{"formula": "intermetallic MnAu5Bi", "sg": "P4/mmm, no. 123", "xc": "r2SCAN+SOC", "magnetocrystalline anisotropy coefficient [MJ/m³]": -0.56, "anisotropy energy E_ani [meV per magnetic atom]": -0.49}
{"formula": "intermetallic Co2Rh3Pt4", "sg": "C2/m, no. 12", "xc": "r2SCAN+SOC", "magnetocrystalline anisotropy coefficient [MJ/m³]": 2.86, "anisotropy energy E_ani [meV per magnetic atom]": 1.1, "magnetic anisotropy field HK [T]": 9.2, "hardness parameter κ": 2.42, "upper bound on (BH)_max [kJ/m³]": 123, "spin magnetization μ₀M [T]": 0.78}
{"formula": "intermetallic CoNi2", "sg": "C2/m, no. 12", "xc": "r2SCAN+SOC", "magnetocrystalline anisotropy coefficient [MJ/m³]": 0.45, "anisotropy energy E_ani [meV per magnetic atom]": 0.030, "magnetic anisotropy field HK [T]": 0.95, "hardness parameter κ": 0.63, "upper bound on (BH)_max [kJ/m³]": 280, "spin magnetization μ₀M [T]": 1.19}
{"formula": "CuVS2 (copper vanadium sulfide)", "sg": "P6_3/mmc, no. 194", "xc": "r2SCAN+SOC", "magnetocrystalline anisotropy coefficient [MJ/m³]": -0.044, "anisotropy energy E_ani [meV per magnetic atom]": -0.018}